Simulation summary

CaPd₂As₂ in I4/mmm was studied in r²SCAN, where its modulus of elasticity in shear equals 30.3 GPa, its Young's modulus E equals 82.5 GPa, its negative ratio of transverse to axial strain equals 0.36, its calculated density equals 7.07 g/cm3, its inverse volume compressibility equals 96.9 GPa and its universal anisotropy factor A_U equals 0.49.